First-principles data

| crystal | space group | functional | result |
|---|---|---|---|
| CdZnSnO₄ | Pmma | r²SCAN | a-axis lattice constant 6.186 Å; length of lattice vector b 3.262 Å; c-axis lattice parameter 8.966 Å; ρ 6.618 g/cc; mean NN distance 2.035 Å; shortest Sn–X distance (X in the first shell) 1.979 Å |
| Y₂TaC₂ | C2/c | r²SCAN | resistivity × MFP, worst axis 33.5 ×10⁻¹⁶ Ω m² |
| Mg₂VB₄ | R-3m | r²SCAN | ρ 3.25 g/cc; ΔE vs. competing phases 46 meV atom⁻¹; crystal binding energy relative to isolated atoms 5.06 eV atom⁻¹; density of states at the Fermi energy 0.22 per eV per atom |
| Ag₅PO₄ | P-1 | r2SCAN+rVV10 | mean atomic volume 14.3 Å³ per atom |